{"compound": "Ca2LaTaO6", "space_group": "P2_1", "method": "DFT-r2SCAN", "cell volume (Z = 2) [Å³]": 272.8}
{"compound": "ZrS3", "space_group": "P2_1/m", "method": "revTPSS", "remark": "it relaxed far from the starting structure", "cell volume [Å³]": 194.5, "number of formula units Z": 2}
{"compound": "HfGeO4", "space_group": "Pmmn", "method": "DFT-PBEsol", "cell volume [Å³]": 124.5, "number of atoms in the cell": 12}
{"compound": "Be3CdZn2Se6", "space_group": "P3m1", "method": "PET-OMat-S (machine-learned potential)", "cell volume [Å³]": 256.4, "number of atoms in the cell": 12}
{"compound": "ScAl2GaO6", "space_group": "R3", "method": "MACE-MPA-0 (machine-learned potential)", "cell volume (hexagonal axes, Z = 3) [Å³]": 294.3, "volume per atom [Å³]": 9.811}
{"compound": "4H-Ge", "space_group": "P63/mmc", "method": "Tersoff (force field)", "cell volume [Å³]": 181.0, "number of atoms in the cell": 8}
{"compound": "Si3Ge3N8", "space_group": "C2", "method": "DFT-PBE", "cell volume [Å³]": 298.1, "number of formula units Z": 2}
{"compound": "Ru2CoCu5", "space_group": "P3m1", "method": "PET-OMat-S (machine-learned potential)", "cell volume (8 atoms) [Å³]": 99.28, "volume per atom [Å³]": 12.41}
{"compound": "Rb3SbTe4", "space_group": "Pnma", "method": "r2SCAN+rVV10", "cell volume [Å³]": 1383, "number of atoms in the cell": 32}
{"compound": "Ga2InPAs2", "space_group": "Imm2", "method": "DFT-r2SCAN", "cell volume [Å³]": 283.9, "number of atoms in the cell": 12, "volume per atom [Å³]": 23.66}
{"compound": "LuTaO4", "space_group": "P-4m2", "method": "rSCAN", "cell volume (6 atoms) [Å³]": 66.69}
{"compound": "Ni2Ga2Al", "space_group": "P-3m1", "method": "DFT-r2SCAN", "cell volume (Z = 1) [Å³]": 67.50}
{"compound": "zinc blende GeSi", "method": "DFT-r2SCAN", "cell volume [Å³]": 170.5, "number of atoms in the cell": 8}
{"compound": "WMoSi4", "space_group": "C2/m", "method": "DFT-PBEsol", "cell volume [Å³]": 320.0, "number of formula units Z": 4}
{"compound": "Ta2O4(CO3)", "space_group": "P2_1/c", "method": "DFT-r2SCAN", "cell volume [Å³]": 463.2, "number of formula units Z": 4, "volume per atom [Å³]": 11.58}
{"compound": "HfWC", "space_group": "P3m1", "method": "DFT-PBEsol", "cell volume [Å³]": 41.32, "number of atoms in the cell": 3}